## MnNiRuSn (F-43m)
r2SCAN results
absolute local spin moment on Mn including SOC: 3.81 μB
absolute local spin moment on Ni including SOC: 0.71 μB
absolute local spin moment on Ru including SOC: 0.51 μB
spin contribution to the total magnetic moment with SOC: 5.01 μB per formula unit

## orthorhombic IrFe₂ (Cmcm)
r2SCAN results
absolute local spin moment on Ir including SOC: 0.92 μB
spin contribution to the total magnetic moment with SOC: 6.99 μB per formula unit

## orthorhombic UZnBa₂Te₅ (Cmc2₁)
r2SCAN+rVV10 results
absolute local spin moment on U including SOC: 2.02 μB

## monoclinic MgPdCm₂O₆ (P2₁/c)
r2SCAN results
Cm-site μ_spin magnitude (incl. SO coupling): 6.19 μB

## tetragonal Ir₃Zr₂Y (P4/mmm)
r2SCAN results
absolute local spin moment on Ir including SOC: 0.00 μB
spin contribution to the total magnetic moment with SOC: 0.00 μB per formula unit

## monoclinic IrCs₅O₆ (C2/m)
r2SCAN results
absolute local spin moment on Ir including SOC: 0.69 μB
spin contribution to the total magnetic moment with SOC: 1.84 μB per formula unit

## trigonal Mo₂VTe₄Se₂ (P3m1)
r2SCAN+rVV10 results
absolute local spin moment on V including SOC: 1.19 μB
spin contribution to the total magnetic moment with SOC: 1.06 μB per formula unit

## trigonal NpCaNaBr₆ (P-31c)
r2SCAN+U results
absolute local spin moment on Np including SOC: 3.65 μB
spin contribution to the total magnetic moment with SOC: 3.88 μB per formula unit

## orthorhombic Np₃MnN₆ (Cmc2₁)
r2SCAN results
absolute local spin moment on Mn including SOC: 1.71 μB
absolute local spin moment on N including SOC: 0.13 μB
spin contribution to the total magnetic moment with SOC: 9.57 μB per formula unit

## rhombohedral Np₃GaNa₃S₈ (R-3m)
r2SCAN results
absolute local spin moment on Np including SOC: 3.25 μB
spin contribution to the total magnetic moment with SOC: 10.60 μB per formula unit

## Li3NpSn2Se6 (C2/m)
r2SCAN results
absolute local spin moment on Np including SOC: 2.91 μB

## cubic IrRhMnTi (F-43m)
r2SCAN results
absolute local spin moment on Mn including SOC: 3.95 μB
absolute local spin moment on Rh including SOC: 0.54 μB
absolute local spin moment on Ir including SOC: 0.35 μB
spin contribution to the total magnetic moment with SOC: 4.94 μB per formula unit